With PBE, we obtain for cubic Zr3Ru in Pm-3n a magnetization M of 0.00 μB/atom.
Calculations on monoclinic Rb3GaO3 in C2/m with HSE06 yield a magnetization M of 0.00 μB/atom.